Calculated properties

compound; method; remark; result
Fe (110) coating on ZrO2 (001) (baddeleyite type); r2SCAN+rVV10 with HSE06 band edges; -; electron Schottky barrier 1.40 eV
P4132 Nb3Al2C(100) on C2/c Nb2O5(111); r2SCAN+rVV10 with HSE06 band edges; this method failed a lab check: a barrier's change between two metals on one substrate; "electron Schottky barrier 0.24 eV; hole Schottky barrier 3.87 eV"
film of PdIn on ZnO (10-10); r2SCAN with HSE06 band edges; this method failed its lab check; "electron Schottky barrier 0.06 eV; hole Schottky barrier 2.44 eV"
film of Sc0.8Pr0.2O1.5 on GaN; r2SCAN with hybrid band edges; "a learned potential made the glass; this method failed a lab check: barrier for electrons; 4f levels left out"; conduction band offset (CBO, Sc0.8Pr0.2O1.5 relative to GaN) 1.66 eV
film of GdSi on ZnTe (001); r2SCAN with HSE06 band edges; "this method failed a lab check: a barrier's change between two contacts on one III–V crystal; this method failed a lab check: a barrier's change between two nitrides or other such compounds on Si or Ge; 4f levels left out"; "electron Schottky barrier 1.00 eV; hole Schottky barrier 0.96 eV"
film of TiSi2 on CdS (0001); r2SCAN with HSE06 band edges; "this method failed a lab check: a barrier's change between two contacts on one III–V crystal; this method failed a lab check: a barrier's change between two nitrides or other such compounds on Si or Ge"; "electron Schottky barrier -0.340 eV; hole Schottky barrier 2.50 eV"
film of Zr5Pb3 on GaN (000-1); r2SCAN with HSE06 band edges; this method failed its lab check; "electron Schottky barrier 0.49 eV; hole Schottky barrier 2.67 eV"
ML MoSe2/Mo (110); r2SCAN+rVV10 with HSE06 band edges; this method failed a lab check: a barrier's change between two contacts, against spectra; "electron Schottky barrier 0.767 eV; hole Schottky barrier 1.04 eV"